With GGA-PBEsol, we obtain for a neutral missing palladium atom in tetragonal PdZnF₄ [I4̄] (vs. pure elements, 24 atoms/cell) (remark: doubtful) a defect formation enthalpy ΔH_f of 1.59 eV.

Calculations on a neutral Zn-on-Rh antisite in Sc2Rh4ZnGa [P4/mmm] (32-atom cell, from the pure elements) with HSE (remark: doubtful: it includes the strain energy of another functional's geometry) yield a defect formation enthalpy ΔH_f of 1.78 eV.

Calculations on a neutral Bi vacancy in Bi2O2S [Pnnm] (Bi-rich) with r²SCAN yield a defect formation enthalpy ΔH_f of 3.78 eV.

With r²SCAN, we obtain for a neutral missing platinum atom in orthorhombic WPt₆Cu₅ [Cmmm] (platinum-rich environment, lattice site 8n at (x, y, z) = (0, 0.17, 0.25)) (remark: ends as Cu on Pt's site beside a vacancy of Cu) a defect formation enthalpy ΔH_f of 1.52 eV.

Calculations on a neutral Pd vacancy (12-fold site) in Pd5HgP [P4/mmm] (28-atom cell, from the pure elements) with r2SCAN+SOC yield a defect formation enthalpy ΔH_f of 0.97 eV.

With r2SCAN+rVV10, we obtain for a neutral missing tellurium atom in tetragonal Ta₂Te [P4/nmm] (Te-rich limit) a defect formation enthalpy ΔH_f of 1.70 eV.

Calculations on a neutral S vacancy in AgFeS2 [I-42d] (40-atom cell, from the pure elements) with GGA-PBEsol yield a defect formation enthalpy ΔH_f of 2.48 eV.

With GGA-PBEsol, we obtain for a neutral Na vacancy (site 2 of 2) in Na2LaBiTe4 [P2/m] (32-atom cell, from the pure elements) a defect formation enthalpy ΔH_f of 2.84 eV.